Formula  Space group  Functional  Remark  Result
MgSc3GeN5  No. 6  r2SCAN  -  maximum local moment m_max 0.41 μ_B; saturation magnetization 0.01 T; absolute spin polarisation at the Fermi level 34 %; E(lowest non-FM order) − E(FM) 4 meV per magnetic atom
BiCu3O4  No. 2  r2SCAN+rVV10  -  maximum local moment m_max 0.59 μ_B; saturation magnetization 0.06 T; E(lowest non-FM order) − E(FM) -31 meV per magnetic atom
Mn2Co3Ir  No. 164  r2SCAN  -  maximum local moment m_max 3.52 μ_B; saturation magnetization 2.14 T; absolute spin polarisation at the Fermi level 2 %; E(lowest non-FM order) − E(FM) 151 meV per magnetic atom
ThMnPo3  No. 63  r2SCAN+rVV10  -  maximum local moment m_max 4.41 μ_B; saturation magnetization 0.00 T; E(lowest non-FM order) − E(FM) -10 meV per magnetic atom
Sr7Pa4TiF44  No. 1  r2SCAN  the magnetic order is undecided  maximum local moment m_max 0.53 μ_B; saturation magnetization 0.03 T; E(lowest non-FM order) − E(FM) 0.0 meV per magnetic atom
NiPt3O6  No. 65  r2SCAN+U  -  maximum local moment m_max 1.73 μ_B; saturation magnetization 0.00 T; E(lowest non-FM order) − E(FM) -4 meV per magnetic atom